Calculated properties

crystal, symmetry, case, theory, remark, result
Cs2Se2O7, C2/c, -, DFT (r2SCAN), -, shear modulus 7 GPa; Young's modulus of elasticity 19 GPa
monoclinic FeV₂Te₄, C2/m, -, DFT (r2SCAN), -, N_3d(EF) of Fe in states/(eV·Fe atom) 0.85; N_3d(EF) of V in states/(eV·V atom) 0.44; N_5s(EF) of Te in states/(eV·Te atom) 0.007; N_5p(EF) of Te in states/(eV·Te atom) 0.099
monoclinic Ag₄SeS₃, Pm, -, DFT (r2SCAN), doubtful: the cell and its end members may not have kept one structure, "E_mix (ref. AgSe and AgS, both C2/m) 3.497 meV/atom"
monoclinic Ba₂GeTe₂S₂, P2₁/m, electrons in the conduction band, HSE06 + spin-orbit coupling, -, Seebeck coefficient at room temperature and a carrier concentration of 1e+18 cm⁻³ -447 μV K⁻¹; Seebeck coefficient at room temperature and a carrier concentration of 1e+19 cm⁻³ -254 μV K⁻¹; Seebeck coefficient at room temperature and a carrier concentration of 1e+20 cm⁻³ -102 μV K⁻¹; Seebeck coefficient at room temperature and a carrier concentration of 1e+21 cm⁻³ -26 μV K⁻¹
monoclinic Zn₂Si₂SbAs₃, C2, "arsenic on the antimony site (As_Sb), in the growth that favours it most", r²SCAN with HSE06 band edges, "Its formation energy is below zero at every Fermi level, so either the crystal takes up this defect in bulk, or a competing phase that would limit it isn't listed", "defect formation energy ΔHD,q (q = 0, EF = EV) -0.22 eV"
rhombohedral Al₃B, R3̄m, -, DFT (r2SCAN), -, ΔEf 0.02 eV per atom
monoclinic KNaLiBr₃, P2₁/m, -, r²SCAN+rVV10, -, number of electrons in occupied 3p states per K atom 6.0; centre of gravity of the occupied K 3p states with respect to the top of the valence band -11.81 eV; number of electrons in occupied 4p states per Br atom 5.7; centre of gravity of the occupied Br 4p states with respect to the top of the valence band -1.00 eV
orthorhombic Zn₅S₂Se₃, Imm2, "+2.4% uniaxial strain along [010], other dimensions held", Stillinger-Weber (force field), -, strain energy 4.629 meV/atom; uniaxial tensile stress (negative in compression) 2.859 GPa
LiSrTa2O6(OH), Ama2, -, r²SCAN shifted to the HSE06 gap, -, threshold energy for direct absorption of 1 per micrometer 4.67 eV; calculated absorption onset energy minus bandgap 0.78 eV; threshold energy for direct absorption of 10 per micrometer 5.05 eV; α at 589 nm (direct transitions only) 0.00 per μm; ideal solar cell efficiency for a 0.5 μm thick absorber with direct absorption only 0.0 %
(110) L21 Ru₂CrSn surface, -, "top layer Ru₂CrSn, then Ru₂CrSn", DFT (r2SCAN), -, local moment on the chromium atoms nearest the surface 2.84 μ_B
orthorhombic Au₂O(SeO₃)₂, Pba2, "vacancy on the gold sublattice (V_Au), in equilibrium with the phases into which the crystal would decompose", r²SCAN+rVV10 with HSE06 band edges, further charges may be stable, "defect formation energy ΔHD,q (q = +1, EF = EV) 2.08 eV; defect formation energy ΔHD,q (q = 0, EF = EV) 3.79 eV; defect formation energy ΔHD,q (q = -1, EF = EV) 4.68 eV; defect formation energy ΔHD,q (q = -2, EF = EV) 7.04 eV; defect formation energy ΔHD,q (q = -3, EF = EV) 10.33 eV"
monoclinic Rb₂Tl₂Te₂S, C2/m, -, r²SCAN+rVV10, -, ε2 at 3 eV excluding the intraband (Drude) term 5.8; ε2 at 5 eV excluding the intraband (Drude) term 8.0